Calculated properties

monoclinic tantalum triselenide [P2_1/m] | r2SCAN+rVV10 | formation energy: -0.76 eV per atom